Computed values

SrCu2Ge2 in I4/mmm by r2SCAN -> minimum over directions of the r2SCAN phonon-limited resistivity ρ at room temperature 7.96 uOhm cm
Nb3Ru in Fm-3m by r2SCAN -> minimum over directions of the r2SCAN phonon-limited resistivity ρ at room temperature 9.83 uOhm cm, ρ_max/ρ_min over crystal directions in r2SCAN 1, electron-phonon resistivity at 77 K in the Ziman approximation 1.15 uOhm cm, temperature coefficient of the phonon-limited resistivity at room temperature in r2SCAN 0.38 % per K, Drude relaxation time at room temperature (r2SCAN) 14.2 fs, Drude plasma frequency calculated with r2SCAN 5.93 eV
testibiopalladite (PdSbTe) by r2SCAN -> minimum over directions of the r2SCAN phonon-limited resistivity ρ at room temperature 29.22 uOhm cm, ρ_max/ρ_min over crystal directions in r2SCAN 1, phonon-limited resistivity at 77 K from the Ziman formula (r2SCAN) 5.66 uOhm cm, temperature coefficient of the phonon-limited resistivity at room temperature in r2SCAN 0.348 % per K, Drude relaxation time at room temperature (r2SCAN) 12.2 fs, Drude plasma frequency calculated with r2SCAN 3.71 eV
cubic AlNi2Ti in Fm-3m by r2SCAN -> minimum over directions of the r2SCAN phonon-limited resistivity ρ at room temperature 41.94 uOhm cm, ρ_max/ρ_min over crystal directions in r2SCAN 1, phonon-limited resistivity at 77 K from the Ziman formula (r2SCAN) 7.60 uOhm cm, temperature coefficient of the phonon-limited resistivity at room temperature 0.35 % per K, Drude relaxation time at room temperature (r2SCAN) 6.2 fs, Drude plasma frequency calculated with r2SCAN 4.35 eV
tetragonal Cu2KSe2 in I4/mmm by r2SCAN -> minimum over directions of the r2SCAN phonon-limited resistivity ρ at room temperature 33.92 uOhm cm
cubic LiNi2Si in Fm-3m by r2SCAN -> minimum over directions of the r2SCAN phonon-limited resistivity ρ at room temperature 6.36 uOhm cm, ρ_max/ρ_min over crystal directions in r2SCAN 1, phonon-limited resistivity at 77 K from the Ziman formula (r2SCAN) 0.81 uOhm cm, temperature coefficient of the phonon-limited resistivity at room temperature in r2SCAN 0.385 % per K, Drude relaxation time at room temperature (r2SCAN) 15.8 fs, Drude plasma frequency calculated with r2SCAN 6.98 eV
LiMgBe4 in F-43m by r2SCAN -> minimum over directions of the r2SCAN phonon-limited resistivity ρ at room temperature 6.86 uOhm cm, ρ_max/ρ_min over crystal directions in r2SCAN 1, phonon-limited resistivity at 77 K from the Ziman formula (r2SCAN) 0.13 uOhm cm, temperature coefficient of the phonon-limited resistivity at room temperature 0.54 % per K, Drude relaxation time at room temperature (r2SCAN) 19.0 fs, Drude plasma frequency calculated with r2SCAN 6.13 eV
tetragonal Al2LaZn2 in I4/mmm by r2SCAN -> minimum over directions of the r2SCAN phonon-limited resistivity ρ at room temperature 11.56 uOhm cm, ρ_max/ρ_min over crystal directions in r2SCAN 1.99, phonon-limited resistivity at 77 K from the Ziman formula (r2SCAN) 2.15 uOhm cm, temperature coefficient of the phonon-limited resistivity at room temperature in r2SCAN 0.366 % per K, Drude relaxation time at room temperature 15.3 fs, Drude plasma frequency calculated with r2SCAN 4.81 eV